Calculated properties

1. orthorhombic MoAg (Cmmm): PBE conventional cell volume 65.76 Å³, number of formula units Z 2
2. V2Ga (Pnma): r2SCAN conventional cell volume 168.1 Å³, number of atoms in the cell 12, volume per atom 14.01 Å³
3. trigonal tellurium: MACE-MPA-0+D3(BJ) (machine-learned potential) (remark: doubtful: it relaxed to a cell whose proportions differ from the given one's by over 8%) conventional cell volume (3 atoms) 92.47 Å³
4. monoclinic Na6Mn5S8 (C2): r2SCAN conventional cell volume 876.3 Å³, number of formula units Z 2
5. trigonal Nb3Ta2Mo4 (P-3m1): HSE06 conventional cell volume (9 atoms) 149.6 Å³
6. tetragonal Rb2HgF5 (P4/mmm): vdW-DF3-opt2 conventional cell volume (8 atoms) 165.1 Å³
7. tetragonal V4Ni5 (I4/mmm): r2SCAN conventional cell volume 208.8 Å³, number of formula units Z 2
8. La3GeN (Pm-3m): PBEsol conventional cell volume 122.3 Å³, number of atoms in the cell 5
9. Si (C2/m): GFN1-xTB (tight binding) conventional cell volume 365.7 Å³, number of atoms in the cell 16, volume per atom 22.86 Å³
10. LiNbSe3 (R-3): MACE-MPA-0 (machine-learned potential) conventional cell volume (hexagonal axes, Z = 6) 676.8 Å³
11. AlB2-type YB2 (P6/mmm): HSE06 conventional cell volume (Z = 1) 36.05 Å³
12. orthorhombic K2PdSe10 (Pbam): r2SCAN+D3 conventional cell volume 1510 Å³, number of atoms in the cell 52, volume per atom 29.03 Å³